At the r2SCAN-L level, SrNiRuGe2 (space group I-4m2) shows a volume of the conventional unit cell of 187.4 Å³ and a number of atoms in the cell of 10.
According to r²SCAN, HoMn2Al2C (space group P4/mmm) has a volume of the conventional unit cell of 85.08 Å³ and a number of atoms in the cell of 6.
At the PET-MAD-S 1.6+D3(BJ) (machine-learned potential) level, titanium dioxide (space group P4_2/nmc) shows a volume of the conventional unit cell (Z = 2) of 58.52 Å³ and a volume per atom of 9.754 Å³.
At the PBEsol level, TiBiFe2O6 (space group R3) shows a volume of the conventional unit cell (hexagonal axes, 30 atoms) of 338.0 Å³.
According to r2SCAN+rVV10, Ir3Ge2Te (space group P2_1/m) has a volume of the conventional unit cell of 431.5 Å³ and a number of atoms in the cell of 24.
At the r²SCAN level, Sc2TiPd3 (space group Cmmm) shows a volume of the conventional unit cell of 207.8 Å³ and a number of formula units Z of 2.
At the PBEsol level, Fe2In (space group Cmmm) (remark: not the ground state) shows a volume of the conventional unit cell of 84.16 Å³, a number of formula units Z of 2 and a volume per atom of 14.03 Å³.
At the PBEsol level, Ba3As2Sb (space group P-62m) shows a volume of the conventional unit cell of 448.8 Å³ and a number of atoms in the cell of 12.
At the MACE-MPA-0 (machine-learned potential) level, LaCeCuO4 (space group Cmcm) shows a volume of the conventional unit cell (Z = 4) of 391.5 Å³.
According to PBE, aluminum tantalate (space group I4_1/amd) has a volume of the conventional unit cell of 260.2 Å³ and a number of atoms in the cell of 24.
According to r²SCAN, Li2B2S5 (space group Fmm2) has a volume of the conventional unit cell of 729.7 Å³ and a number of formula units Z of 4.
At the MACE-MPA-0 (machine-learned potential) level, HgTlN3O6 (space group R3) shows a volume of the conventional unit cell (hexagonal axes, 33 atoms) of 508.4 Å³.
According to MACE-MPA-0 (machine-learned potential), MoAl (space group Pmma) has a volume of the conventional unit cell of 60.42 Å³ and a number of atoms in the cell of 4.
According to r²SCAN, HgTi3N2 (space group P6_3/mmc) has a volume of the conventional unit cell (Z = 2) of 151.3 Å³.
According to PET-OMat-S (machine-learned potential), Ba3PbS4 (space group P4/mmm) has a volume of the conventional unit cell (8 atoms) of 256.9 Å³.
According to HSE06, ScCuSSe (space group C2/m) has a volume of the conventional unit cell (16 atoms) of 318.2 Å³.